Ag₃As₁₂Ge₃KSi₃Sn₄ (#146), temperature: 300
functional: r2SCAN+rVV10
share of the heat-carrying phonons' scattering that is by four-phonon collisions at 300 K by the Boltzmann equation in r2SCAN: 19.0 %
free path beyond which half of the heat is carried at 300 K by the Boltzmann equation in r2SCAN: 17.3 nm

Y2MnFeO6 (P21/c), temperature: 300
functional: r²SCAN
share of the heat-carrying phonons' scattering that is by four-phonon collisions at 300 K by the Boltzmann equation in r2SCAN: 5.0 %
free path beyond which half of the heat is carried at 300 K by the Boltzmann equation in r2SCAN: 35.4 nm

Cs4Pt3S5 (R-3), temperature: 300
functional: r²SCAN
share of the heat-carrying phonons' scattering that is by four-phonon collisions at 300 K by the Boltzmann equation in r2SCAN: 9.1 %
free path beyond which half of the heat is carried at 300 K by the Boltzmann equation in r2SCAN: 16.0 nm